First-principles data

At the r2SCAN+rVV10 level, Rb₂SrNb₆Cl₁₈ [R3̄, No. 148] shows a magnetic moment of 0.00 μB/atom.
At the r2SCAN+rVV10 level, CsNa₂Pb₂Br₇ [I4/mmm, No. 139] shows a hole mass (in the ab plane) of 0.21 m_e.
According to DFT-HSE06, MnC₆S [Amm2, No. 38] has a theoretical band gap of 0.00 eV.
According to DFT-r2SCAN, RbCu(BF4)2 [R-3] has an energy above hull of 53 meV/atom, a cohesive energy of 4.82 eV/atom and a density of 3.34 g/cm³.
According to DFT-r2SCAN, PbTaF7 [P21/m] has a hole Frohlich coupling of 12.3 and a mean longitudinal polar phonon of 36 meV.
At the DFT-r2SCAN level, In₃GaBP₅ [R3m, No. 160] shows a density of 4.413 g/cm³, a mean distance to the nearest neighbour of 2.335 Å, a lattice constant a of 3.936 Å, a lattice constant c of 48.80 Å and a mean distance from the P site to its first shell of neighbours of 2.429 Å.
At the r2SCAN+rVV10 level, cubic LaSn₃(111)/rhombohedral Bi₂Te₃(0001) shows a shortest distance across of 3.30 Å.
At the rev-vdW-DF2 level, PdSe₆Br₂ [P1̄, No. 2] shows a volume of 26.3 Å³/atom.
At the r2SCAN+rVV10 level, a-GeSe (atomic ratio Ge:Se = 41:59) (remark: a learned potential made the glass; this method failed its lab check; its conductivities tend to be low) shows a Allen-Feldman thermal conductivity at 300 K of 0.174 W/(m K) and a thermal diffusivity at 300 K of 0.125 mm²/s.
According to DFT-r2SCAN, Y3Ru2Ga9 [Immm] has a nearest neighbours (Ga–Ga) of 2.53 Å, a nearest neighbours (Ru–Ga) of 2.61 Å, a nearest neighbours (Y–Ru) of 2.98 Å and a nearest neighbours (Y–Ga) of 3.05 Å.
According to PET-OMat-S (machine-learned potential), Zr3V [Cmcm] has a lowest optical phonon at the zone centre (negative if imaginary) of 41.51 cm⁻¹.
According to DFT-r2SCAN, BaSr2Y6O12 [P-6] (at 300 K) has a median free path (heat carriers) of 8.7 nm, a median speed (heat carriers) of 2.7 km/s and a median lifetime (heat carriers) of 3.6 ps.
At the r2SCAN+rVV10 shifted to the HSE06 gap level, Rb3InBr6 [P21/c] shows an onset of direct absorption at 1 per μm of 4.28 eV, a theoretical onset above band gap of 0.19 eV, an onset of direct absorption at 10 per μm of 4.50 eV, a direct absorption at 589 nm of 0.00 per μm and an efficiency of an ideal solar cell 0.5 μm thick by direct absorption of 0.0 %.
At the DFT-r2SCAN level, Y3Mg9Pd2 [Immm] shows an interband ε2 (0.5 eV) of 92, an interband ε2 (0.75 eV) of 61, an interband ε2 (1 eV) of 38, an interband ε2 (1.25 eV) of 24, an interband ε2 (1.5 eV) of 16 and an interband ε2 (2 eV) of 10.
According to r2SCAN+U, ScGaCr₂O₆ [R3, No. 146] has a hole mass (in the ab plane) of 6.2 m_e and a hole mass (along c) of 2.9 m_e.
According to DFT-HSE06, Ba₂DyWO₆ [C2/m, No. 12] (remark: 4f moments left out) has a sizes of the largest moments within atomic spheres (W) of 0.40 μB.
At the optPBE-vdW level, In6TeSe2S3 [P3m1] (-2% uniaxial strain along [11-20]) shows a volume of 30.4 Å³/atom.
According to r2SCAN+U, the (110) surface plane of NiNb₂O₆ [P4₂/mnm, No. 136] (terminated by 2 O over O, from the bulk band edges) has a surface ionization energy of 7.66 eV.
According to DFT-r2SCAN, Sc₂RuGeSi [C2/m, No. 12] has a states at the Fermi level per eV per atom of its element (Sc 3d) of 0.76, a states at the Fermi level per eV per atom of its element (Ru 4d) of 0.51, a states at the Fermi level per eV per atom of its element (Ge 4s) of 0.016, a states at the Fermi level per eV per atom of its element (Ge 4p) of 0.19 and a states at the Fermi level per eV per atom of its element (Si 3p) of 0.22.
According to r2SCAN+rVV10, KNbS2 [P63/mmc] has a shear modulus of 52 GPa and a Young's modulus of 127 GPa.
According to PET-OMat-S (machine-learned potential), Ga_Al in Sr₃Al₂As₄ [C2/c, No. 15] (sublattice concentration 1/8) has a substitution energy of 0.45 eV.
At the DFT-r2SCAN level, danburite (CaSi₂B₂O₈) shows a shear modulus of 68.9 GPa, a Young's modulus of 171 GPa, a Poisson ratio of 0.24, a density of 2.99 g/cm³, a hydrostatic bulk modulus of 109 GPa and a universal anisotropy index of 0.34. When it is measured, the shear modulus is 64.2 GPa (danburite, single crystal, 298 K, isotropic aggregate value), the density is 3 g/cm³ (danburite, 298 K) and the bulk modulus is 113.6 GPa (danburite, single crystal, 298 K, pressure derivative fixed at 4, single-crystal X-ray diffraction).
According to DFT-r2SCAN, GaTiSbO₆ [P4₂nm, No. 102] has a rms displacement at 298 K (O, c) of 0.062 Å and a rms displacement at 298 K (O, perpendicular to c) of 0.072 Å.
At the DFT-r2SCAN level, Pd₂Sn₄Sb [R3̄m, No. 166] shows an elastic constant (C11) of 104 GPa, an elastic constant (C12) of 62.6 GPa, an elastic constant (C13) of 66.9 GPa, an elastic constant (C33) of 99.8 GPa, an elastic constant (C44) of 15.3 GPa and an elastic constant (C14) of -3.3 GPa.
At the r2SCAN+rVV10 level, K₈Sb₂Te [Immm, No. 71] shows an electron mass (along a) of 0.21 m_e, an electron mass (along b) of 0.22 m_e and an electron mass (along c) of 0.22 m_e.
According to r2SCAN+rVV10, cubic Al(100)/tetragonal BiOBr(001) (remark: this method failed a lab check: work of separation) has a work of separation of 0.267 J/m².
At the r2SCAN+rVV10 with HSE06 band edges level, Al_Sb in stibnite Sb₂S₃ (Wyckoff position 4c at (0.35, 0.25, 0.97), growth conditions giving the defect its lowest formation energy) (remark: further charges may be stable) shows a formation energy with Fermi level in mid gap of 0.68 eV.
According to HSE06, on the structure from r2SCAN+U, ZnNi₉O₁₀ [P1̄, No. 2] has an electronic permittivity of 5.02.
At the r2SCANh level, zinc-blende BeTe shows a static dielectric constant of 8.0.
According to DFT-r2SCAN, Hf₄C₂SbP [P6̄m2, No. 187] has a states at the Fermi level of 0.48 per eV per atom.
According to r2SCAN + SOC, Li₈Pb₃ [R3̄m, No. 166] (remark: The undoped crystal's own electrons and holes change the coefficient by 10 μV/K or more up to 10²⁰ per cm³ at 300 K, up to 10²¹ at 600 K and up to 10²¹ at 900 K, and the second set's often at heavier doping and lower temperature too. Those values hang on the overlap, and on giving electrons and holes the same relaxation time. r2SCAN can close a real gap. HSE06 gives these bands no gap) has a undoped conductivity over relaxation time (300 K) of 290 ×10¹⁸ per Ω m s, a undoped conductivity over relaxation time (600 K) of 290 ×10¹⁸ per Ω m s and a undoped conductivity over relaxation time (900 K) of 290 ×10¹⁸ per Ω m s.
At the DFT-PBEsol level, HfZrMoCo [P4mm, No. 99] shows a formation energy of -0.18 eV/atom.